{"formula": "ZnAl2O4 spinel", "xc": "r²SCAN0", "net moment [μB per atom]": 0.00}
{"formula": "La4YAg", "sg": "P4/mmm, No. 123", "xc": "r2SCAN meta-GGA", "net moment [μB per atom]": 0.07}